First-principles data

| Crystal | Symmetry | Case | Method | Remark | Highest power factor over relaxation time (300 K) [×10¹⁰ W/(m K² s)] | Highest power factor over relaxation time (600 K) [×10¹⁰ W/(m K² s)] | Highest power factor over relaxation time (900 K) [×10¹⁰ W/(m K² s)] |
|---|---|---|---|---|---|---|---|
| As1 S2 | P21 | valence-band holes | HSE06+SOC | - | 5.6 | 14 | 19 |
| Au1 O3 Y1 | Pbcm | n-type carriers | r2SCAN+SOC | - | 18 | 31 | 39 |
| TaO2 (tantalum dioxide) | I41/a | valence-band holes | r2SCAN+SOC | The undoped crystal's own electrons and holes change the coefficient by 10 μV/K or more up to 10¹⁸ per cm³ at 300 K, up to 10²⁰ at 600 K and up to 10²⁰ at 900 K, and the second set's often at heavier doping and lower temperature too. Those values, of which some even have their sign reversed, hang on the gap, and on giving electrons and holes the same relaxation time. r2SCAN usually makes a gap too narrow. HSE06 gives these bands a gap of 1.07 eV | 12 | 21 | 26 |
| BaNb2O6 (barium metaniobate) | Pmma | n-type carriers | r2SCAN+SOC | - | 12 | 24 | 37 |